{"formula": "LuIrGe", "sg": "Pnma", "xc": "r2SCAN", "unit cell volume [Å³]": 213.2, "number of formula units Z": 4}